| Formula | Symmetry | Case | Method | Remark | Result |
|---|---|---|---|---|---|
| Y6BS5 | C2/m | - | r2SCAN | - | unscreened plasma frequency 4.40 eV; rms Fermi velocity ⟨v_F²⟩^(1/2) 6.95 ×10⁵ m/s; figure of merit ρ0λ 18.2 ×10⁻¹⁶ Ω m²; lowest plasma frequency ωp 4.30 eV; maximum plasma frequency 4.53 eV; resistivity × MFP along the best axis 16.9 ×10⁻¹⁶ Ω m² |
| C14H14N4O6 | P-1 | +1.2% axial strain in the [010] direction | HSE06+D3 | - | computed smallest direct gap 3.584 eV; energy difference ΔE with respect to the unstrained lattice 0.009 meV per atom; uniaxial stress (+ tensile, − compressive) 0.109 GPa |
| Ba2In4Pd3Sn | P-4m2 | 119Sn Mössbauer parameters | r2SCAN | - | Sn isomer shift relative to CaSnO3 or SnO2 2.08 mm/s; Sn Mössbauer ΔEQ 1.13 mm/s; principal component of the electric field gradient at the tin site -13.7 ×10²¹ V/m²; electric field gradient asymmetry η at the tin nucleus 0.00 |
| chalcopyrite cadmium germanium arsenide | - | excess electron self-trapped as a small polaron | r2SCAN+rVV10 | no self-trapped carrier was found | self-trapping energy EST 0.00 eV |
| CuLa2LiO2S2 | P-4m2 | - | r2SCAN | - | minimum optical phonon frequency ω_min at the Γ point (imaginary modes negative) 69.91 cm-1; average ε∞ 5.769; zero-frequency electronic refractive index (directional average) 2.402; signed birefringence (nε − nω) -0.114 |
| MgGeN2(100) on top of RbLaO2(0001) | - | - | r2SCAN+rVV10 with HSE06 band edges | - | valence-band offset (film minus the substrate) -1.78 eV; conduction-band offset (film minus the substrate) -2.36 eV |
| NbPd12Sn3 | P4/mmm | - | r2SCAN | - | Sn 5p orbital occupancy per atom 2.4; Sn 5p-band center vs. EF (occupied states) -4.52 eV |
| Pt2Ta | Immm | at 6 GPa | r2SCAN-L | - | DOS within ~0.2 eV of EF 0.533 states/eV per atom; mean carrier speed at the Fermi energy 5.967 10⁵ m/s |
| C18H14N8 | P21/c | - | r2SCAN+rVV10 | - | ΔE_hull 234 meV per atom; energy of cohesion 5.19 eV atom⁻¹; mass per unit volume 1.47 g cm⁻³ |
| Co3La2 | Cmce | - | PBEsol+DMFT at 600 K with a fixed double counting, paramagnetic | - | paramagnetic DMFT band gap 0.0 eV; DMFT mass enhancement 1/Z 2.11; Sommerfeld parameter γ per f.u. in dynamical mean-field theory (DMFT) 61.9 mJ/(mol K²); largest unscreened (instantaneous) local moment along one axis within DMFT 1.57 μ_B; largest long-time local moment (z component, paramagnetic DMFT) 0.63 μ_B |
| La2Rh2Sn3 | C2/m | - | r2SCAN | - | interband part of Im ε(ω) at a photon energy of 0.5 eV 55; interband part of Im ε(ω) at a photon energy of 0.75 eV 44; interband part of Im ε(ω) at a photon energy of 1 eV 33; interband part of Im ε(ω) at a photon energy of 1.25 eV 25; interband part of Im ε(ω) at a photon energy of 1.5 eV 19; interband part of Im ε(ω) at a photon energy of 2 eV 20 |
| CaTiN2 | P4/nmm | on the lattice of CaHfN2 | r2SCAN | without LO-TO splitting | highest optical phonon frequency at Γ 731 cm-1 |
| melt-quenched amorphous silicon strontium oxynitride (Si0.89Sr0.11O0.532N0.905) | - | - | r2SCAN | a learned potential made the glass | ε(0) 8.461 |
| lithium hexafluorobismuthate | P312 | - | vdW-DF3-opt1 | - | ΔHf -2.27 eV atom⁻¹ |
| Ge2HfSi2Ti | C2 | - | PBEsol | - | polycrystalline longitudinal sound velocity 5.950 km/s; S-wave velocity of the polycrystalline material 3.611 km/s; ΘD (elastic) 475.5 K |
| Br12V2W | C2/m | - | r2SCAN+U+rVV10 | - | unsigned on-site spin magnetic moment (V, w/ SOC) 1.86 μ_B; net spin moment μS from a spin-orbit calculation 4.00 μB per formula unit |
| AlF6Fe | R-3 | T = 600 K | r2SCAN+U | - | lattice thermal conductivity κL 4.3 W m⁻¹ K⁻¹; kL (no isotope scattering) 4.3 W m⁻¹ K⁻¹; lattice thermal conductivity at a grain size of 100 nm 3.9 W m⁻¹ K⁻¹; lattice contribution to the thermal diffusivity 1.3 mm²/s; CV/V 3.33 MJ/(m³ K); heat-capacity-weighted anharmonic phonon linewidth as a percentage of frequency 4.4 |
| Ca3MoN4 | Pmn21 | at 600 K | r2SCAN | - | lattice thermal conductivity κL 5.0 W m⁻¹ K⁻¹; kL (no isotope scattering) 5.0 W m⁻¹ K⁻¹; lattice thermal conductivity at a grain size of 100 nm 3.8 W m⁻¹ K⁻¹; lattice contribution to the thermal diffusivity 2.1 mm²/s; CV/V 2.34 MJ/(m³ K); heat-capacity-weighted anharmonic phonon linewidth as a percentage of frequency 3.5 |
| BLaPt4 | P6/mmm | - | r2SCAN | - | electric field gradient asymmetry η at the boron nucleus 0.00 |
| paraelectric SbSI | Pnma | - | r2SCAN+rVV10 | - | gravimetric heat capacity at constant volume (298 K) 0.254 J g⁻¹ K⁻¹ |
| Ag4NiY5 | P4/mmm | - | r2SCAN | - | interband part of Im ε(ω) at a photon energy of 0.5 eV 58; interband part of Im ε(ω) at a photon energy of 0.75 eV 40; interband part of Im ε(ω) at a photon energy of 1 eV 21; interband part of Im ε(ω) at a photon energy of 1.25 eV 11; interband part of Im ε(ω) at a photon energy of 1.5 eV 6.5; interband part of Im ε(ω) at a photon energy of 2 eV 6.9 |
| AgAs3H2Mn3O12 | C2/c | - | r2SCAN+U | - | ⟨q_Bader⟩(Ag) 0.69 e; ⟨q_Bader⟩(Mn) 1.61 e; ⟨q_Bader⟩(H) 0.67 e; ⟨q_Bader⟩(As) 2.83 e; ⟨q_Bader⟩(O) -1.28 e |
| FrIrGe | P4/nmm | - | r2SCAN+rVV10 | - | density of states at the Fermi energy including spin-orbit interaction 0.22 per eV per atom |
| CsPbPSe4 | Pnma | - | r2SCAN+rVV10 shifted to the HSE06 gap | - | computed onset energy in excess of the band gap Eg 0.27 eV; photon energy hν at the 10 per micron onset of direct absorption 3.20 eV; absorption coefficient at 589 nm from direct transitions 0.00 per μm; theoretical maximum power conversion efficiency of a 0.5 μm thick solar cell from direct absorption 9.3 % |
| Ga4La2Pt3Zn | P-4m2 | - | r2SCAN | - | interband part of Im ε(ω) at a photon energy of 0.5 eV 71; interband part of Im ε(ω) at a photon energy of 0.75 eV 44; interband part of Im ε(ω) at a photon energy of 1 eV 27; interband part of Im ε(ω) at a photon energy of 1.25 eV 27; interband part of Im ε(ω) at a photon energy of 1.5 eV 24; interband part of Im ε(ω) at a photon energy of 2 eV 14 |
| AuS2Y4 | Cmcm | - | r2SCAN | - | ε1 at 633 nm -1.2; ε2 at 633 nm 7.8 |
| La2MoO6 | I41/acd | La_i | r2SCAN with HSE06 band edges | - | ZPL for capture of a valence-band hole (initial charge state +2) 2.53 eV; dFC (hole capture, initial charge state +2) 0.41 eV; average vibrational quantum for hole capture by a center of charge +2 75 meV; lower bound on the Huang–Rhys factor S for hole capture in charge state +2 5.6; classical NMP hole-capture barrier (initial charge state +2) 2.69 eV; PL peak position for radiative hole capture by the +2 charge state 2.11 eV |
| Ag2CaGa6 | Immm | - | r2SCAN | - | hyperbolic window width 0.00 eV; mean ε2 over 800–2500 nm (interband only, no Drude term) 32 |
| F6PtSr | P-31c | - | r2SCAN | - | shear modulus G 5.6 GPa; Young's modulus (Y) 15.3 GPa; negative ratio of transverse to axial strain 0.36; mass per unit volume 5.25 g cm⁻³; B 17.3 GPa; A^U 23 |
| Be2MgSe3 | Cc | - | r2SCAN+D4 | - | electron effective mass m* 0.38 m₀ |
| C18H20N2Se2 | P-1 | - | r2SCAN+rVV10 | - | ΔE_hull 190 meV per atom; energy of cohesion 4.77 eV atom⁻¹; mass per unit volume 1.75 g cm⁻³ |
| Cu2In2La | I4/mmm | - | r2SCAN | - | principal component of the electric field gradient at the lanthanum site 7.69 ×10²¹ V/m²; electric field gradient asymmetry η at the lanthanum nucleus 0.00; abs(CQ) for La 38.3 MHz; frequency of the uppermost La NQR line 8.21 MHz; principal component of the electric field gradient at the copper site -2.05 ×10²¹ V/m²; electric field gradient asymmetry η at the copper nucleus 0.00 |